Compound  Space group  Functional  Bare Drude plasma energy [eV]  Smallest principal Drude plasma energy ħω_p [eV]  Energy of the lowest plasmon mode [eV]  −ε_1/ε_2 at 633 nm  Total solar absorptance of an opaque surface [%]  T_vis of a 10 nm film [%]
CaMg6In2  P4/mmm  r2SCAN  5.39  4.40  11.14  1.2  23  22
Ba2Bi4Sb  I4/mmm  r2SCAN+rVV10  5.34  4.14  10.67  1.9  26  45